Computed values

formula & symmetry & theory & remark & bulk over shear modulus & longitudinal sound speed [km/s] & transverse sound speed [km/s] & mean sound speed [km/s] & Debye temperature [K] & minimum lattice thermal conductivity [W/(m K)] \\
\hline
MgTa2O6 & Pmn21 & r²SCAN & - & 1.58 & 5.94 & 3.48 & 3.86 & 505 & 1.4 \\
SrLaGaGe & Amm2 & r²SCAN & metallic, and in good metals electrons carry most of the heat & 1.50 & 4.12 & 2.45 & 2.71 & 264 & 0.54 \\